Calculated properties

1. rhombohedral Li(O2)4 (space group #166): HSE06 hybrid DFT computed band gap in one spin channel 4.04 eV
2. monoclinic Tl2BaMoBr8 (space group #10): HSE06 hybrid DFT computed band gap in one spin channel 2.57 eV
3. CsSr(CO3)2 (space group C2/c): HSE06 hybrid DFT computed band gap in one spin channel 7.36 eV
4. Ag3CrF7 (space group Cmmm): HSE06 hybrid DFT computed band gap in one spin channel 3.85 eV
5. trigonal Cs3Cu2MnBr9 (space group #164): HSE06 hybrid DFT computed band gap in one spin channel 3.62 eV
6. quadruple perovskite TmCu3Mn4O12 (space group #204): HSE06 hybrid DFT (remark: 4f levels left out) computed band gap in one spin channel 3.35 eV
7. triclinic Sb2F13 (space group #2): HSE06 hybrid DFT computed band gap in one spin channel 6.89 eV
8. Sr3Ca5Mn7FeO24 (space group Cm): HSE06 hybrid DFT computed band gap in one spin channel 2.06 eV
9. hexagonal Ag3F4 (space group #176): HSE06 hybrid DFT computed band gap in one spin channel 2.83 eV
10. monoclinic NaAl2Br8 (space group #12): HSE06 hybrid DFT computed band gap in one spin channel 5.43 eV
11. tetragonal Cu2MnInS4 (space group #121): HSE06 hybrid DFT computed band gap in one spin channel 2.57 eV
12. tetragonal Ra3AlO5 (space group #140): HSE06 hybrid DFT computed band gap in one spin channel 5.80 eV